Q: What does DFT (r2SCAN) give for GaHf₄GeC₂ (P-6m2)?
A: The unit cell volume (Z = 1) is 128.1 Å³ and the volume per atom is 16.01 Å³.

Q: What does PBE+U give for Pt₄EuB (P6/mmm)?
A: The volume of the conventional unit cell is 203.4 Å³, the number of atoms in the cell is 12 and the volume per atom is 16.95 Å³.